Computed values

Q: What does DFT (PBEsol) give for the radium nitride RaN2 (space group No. 15) (ε_biax = +0.75% in the (010) plane)?
A: The density of states within about 0.2 eV of the Fermi level is 0.567 states/eV per atom, the energy relative to the unstrained cell is 0.422 meV/atom and the mean in-plane stress, positive in tension is 0.637 GPa.

Task: estimate the optB86b-vdW result for UIr2Ge2 (space group I4/mmm) (+2% biaxial strain in the (001) plane) (remark: not the ground state).
Answer: density of states within about 0.2 eV of the Fermi level 1.582 states/eV per atom, spin polarisation near the Fermi level 66.61 % and largest spin moment on one atom 2.059 μB

Q: What does HSE06 hybrid DFT give for the La-Ir-Cu compound LaIrCu (space group No. 74)?
A: The density of states within about 0.2 eV of the Fermi level is 0.284 states/eV per atom.

Q: What does WC give for the calcium lanthanum selenide CaLa2Se3 (space group No. 164) (using the BaLa2Se3 cell parameters)?
A: The density of states within about 0.2 eV of the Fermi level is 0.503 states/eV per atom.

Q: What does DFT-LDA give for Cu2GeS3 (space group No. 44) (P = 2.5 GPa)?
A: The density of states within about 0.2 eV of the Fermi level is 0.077 states/eV per atom.

Q: What does MS2 give for IrRu2 (space group I4/mmm)?
A: The density of states within about 0.2 eV of the Fermi level is 0.918 states/eV per atom and the mean Fermi velocity is 6.019 10⁵ m/s.

Q: What does r2SCAN meta-GGA give for ZrTi2MoN4 (space group R3m) (-0.5% biaxial strain in the (0001) plane) (remark: doubtful: the average over energy may be far from the value at the Fermi level itself, and can even change the other way)?
A: The density of states within about 0.2 eV of the Fermi level is 0.435 states/eV per atom.

Task: estimate the PBEsol+SOC result for MnPd2Cu (space group Fm-3m).
Answer: density of states within about 0.2 eV of the Fermi level 0.264 states/eV per atom, largest spin moment on one atom 3.875 μB and largest orbital moment on one atom, in size 0.012 μB